| Formula | Symmetry | System | Theory | Lowest zone-center optical phonon frequency (negative if imaginary) [1/cm] |
|---|---|---|---|---|
| ordered GaP0.2As0.8 | I-4m2 | +0.8% biaxial strain parallel to (001) | DFT (PBEsol) | 60.87 |